Computed values

Compound, Space group, Case, Functional, Result
Ir2RuW3, "P4/mmm, No. 123", -, DFT (r2SCAN), volume-normalized absorption cross section of a small nanosphere in water (400–700 nm) 8.8 μm²/μm³; volume-normalized absorption cross section of a small nanosphere in water (700–1350 nm) 4.4 μm²/μm³
Ti3Te2Se2, "C2/m, No. 12", -, DFT (r2SCAN), shear modulus G 38.7 GPa; elastic modulus (E) 93.3 GPa; lateral contraction ratio ν 0.21; density 5.80 g/cm3; bulk modulus (K) 52.5 GPa; elastic anisotropy (universal index) 0.36
NiCu4, "I4/mmm, No. 139", -, PET-OMat-S (machine-learned potential), ΔHf 0.01 eV atom⁻¹
chalcopyrite AlGaP2, -, "Si_Ga, optimal growth conditions for forming the defect", r2SCAN with HSE06 band edges, formation energy ΔEf with the Fermi level at the center of the bandgap 0.04 eV